Computed values

Compound	Space group	Method	Result
WBr3Cl	P-1, #2	r2SCAN+U+rVV10 shifted to the HSE06 gap	long-wavelength limit of the optical refractive index n∞ 2.34; high-frequency dielectric constant 5.47; refractive index at 589 nm 2.56; birefringence Δn at long wavelengths 0.562; optical birefringence at 589 nm 0.766; E_onset (direct absorption, α = 1/μm) 1.24 eV
KLi6RuO6	R-3m, #166	r2SCAN shifted to the HSE06 gap	long-wavelength limit of the optical refractive index n∞ 1.99; high-frequency dielectric constant 3.97; refractive index at 589 nm 2.08; birefringence Δn at long wavelengths 0.044; optical birefringence at 589 nm 0.053; Abbe coefficient 13
BiInSn2S5	Cmc21, #36	r2SCAN+rVV10 shifted to the HSE06 gap	long-wavelength limit of the optical refractive index n∞ 3.28; high-frequency dielectric constant 10.8; refractive index at 589 nm 4.09; birefringence Δn at long wavelengths 0.250; optical birefringence at 589 nm 0.828; E_onset (direct absorption, α = 1/μm) 1.79 eV
Cs8H5F3	R-3m, #166	r2SCAN+rVV10 shifted to the HSE06 gap	long-wavelength limit of the optical refractive index n∞ 1.65; high-frequency dielectric constant 2.72; refractive index at 589 nm 1.68; birefringence Δn at long wavelengths 0.003; optical birefringence at 589 nm 0.003; Abbe coefficient 23
K3PaBr6	P21/c, #14	r2SCAN+rVV10 shifted to the HSE06 gap	long-wavelength limit of the optical refractive index n∞ 1.74; high-frequency dielectric constant 3.03; refractive index at 589 nm 1.58; birefringence Δn at long wavelengths 0.011; optical birefringence at 589 nm 0.195; E_onset (direct absorption, α = 1/μm) 1.83 eV
KCuPdF6	P2, #3	r2SCAN shifted to the HSE06 gap	long-wavelength limit of the optical refractive index n∞ 1.59; high-frequency dielectric constant 2.53; refractive index at 589 nm 1.73; birefringence Δn at long wavelengths 0.123; optical birefringence at 589 nm 0.362; E_onset (direct absorption, α = 1/μm) 2.10 eV
K3NaMo2O8	P-3m1	r2SCAN shifted to the HSE06 gap	long-wavelength limit of the optical refractive index n∞ 1.77; high-frequency dielectric constant 3.14; refractive index at 589 nm 1.80; birefringence Δn at long wavelengths 0.041; optical birefringence at 589 nm 0.044; Abbe coefficient 35
Cs3Ho2Br9	R-3c, #167	r2SCAN+rVV10 shifted to the HSE06 gap	long-wavelength limit of the optical refractive index n∞ 1.81; high-frequency dielectric constant 3.27; refractive index at 589 nm 1.84; birefringence Δn at long wavelengths 0.019; optical birefringence at 589 nm 0.022; Abbe coefficient 32